Calculated properties

At the DFT (r2SCAN) level, hexagonal V3SiC2 in P63/mmc shows an interband ε2 (0.5 eV) of 88, an interband ε2 (0.75 eV) of 47, an interband ε2 (1 eV) of 29, an interband ε2 (1.25 eV) of 25, an interband ε2 (1.5 eV) of 18 and an interband ε2 (2 eV) of 13.
According to r2SCAN+rVV10 shifted to the HSE06 gap, monoclinic hafnium trisulphide in P21/m has a refractive index at 589 nm (perpendicular to the ab plane) of 2.69, a refractive index at 589 nm (along b) of 3.02 and a refractive index at 589 nm (along a) of 3.04.
According to r2SCAN+rVV10, a 2D sheet of triclinic MnTa2F12 in P-1 (1-layer) has a formation energy of -3.4 eV/atom.
At the hybrid DFT (HSE06) level, C15H17N3O2S in P-1 shows a theoretical least direct gap of 2.10 eV and a theoretical band gap with spin-orbit coupling of 2.01 eV.
According to r2SCAN with HSE06 band edges, the Mg_{La} defect in trigonal LaPdSbO6 in P312 (remark: further charges may be stable) has a zero phonon line (electron capture at charge 0) of 2.70 eV, a relaxation energy (electron capture at charge 0) of 0.60 eV, a mean phonon energy (electron capture at charge 0) of 54 meV, a lower bound on the Huang Rhys factor (electron capture at charge 0) of 11.0, a classical barrier to nonradiative capture (electron capture at charge 0) of 1.84 eV and an emission peak if radiative (electron capture at charge 0) of 2.10 eV.
According to DFT (r2SCAN), orthorhombic Mg3Ga3Sn in Cmmm has a permittivity at 633 nm (ε1) of -26 and a permittivity at 633 nm (ε2) of 18.
At the DFT (r2SCAN) level, orthorhombic Ba2Ni2CuN2 in Cmce shows a field gradient Vzz (N) of -1.97 ×10²¹ V/m², a field gradient's asymmetry (N) of 0.96, a quadrupole coupling size (N) of 0.972 MHz and a highest NQR line (N) of 0.963 MHz.
At the r2SCAN+rVV10 shifted to the HSE06 gap level, orthorhombic rubidium tetrathiophosphate in Pnma shows a refractive index at long wavelengths of 1.92, an electronic permittivity of 3.68, a refractive index at 589 nm of 1.97, a birefringence at long wavelengths of 0.008, a birefringence at 589 nm of 0.010 and a Abbe number of 24.
According to r2SCAN+rVV10, Sr2SnSe3 in C2/c has a bulk modulus of 44 GPa.
At the hybrid DFT (HSE06) level, tetragonal ordered MgSe0.5S0.5 in P-4m2 (temperature: 300) shows a lattice thermal conductivity along c at 300 K by the Boltzmann equation in HSE06 of 17.35 W/(m K).
At the HSE06 + SOC level, n-type carriers in trigonal SbB2O4F in P32 shows a Seebeck coefficient at 900 K (doping 1e+18 per cm³) of -778 μV/K, a Seebeck coefficient at 900 K (doping 1e+19 per cm³) of -580 μV/K, a Seebeck coefficient at 900 K (doping 1e+20 per cm³) of -382 μV/K and a Seebeck coefficient at 900 K (doping 1e+21 per cm³) of -185 μV/K.
According to r2SCAN+rVV10, C14H16O8S in P21 has an electrons per atom (filled shells, C 2p) of 2.7, a band centre from the valence band top (filled shells, C 2p) of -4.55 eV, an electrons per atom (filled shells, H 1s) of 0.6, a band centre from the valence band top (filled shells, H 1s) of -4.79 eV, an electrons per atom (filled shells, O 2p) of 4.5 and a band centre from the valence band top (filled shells, O 2p) of -3.60 eV.